PrCr2B6 (space group Immm) by r²SCAN -> orbital-resolved DOS at EF for Pr 5d (eV⁻¹ per Pr atom) 0.26, orbital-resolved DOS at EF for Cr 3d (eV⁻¹ per Cr atom) 1.02, orbital-resolved DOS at EF for B 2p (eV⁻¹ per B atom) 0.092
MoTaCa2O6 (space group P21/c, no. 14) by r2SCAN+U -> crystallographic density Dx 6.14 g cm⁻³, E_hull (compound itself excluded from the hull) -35 meV per atom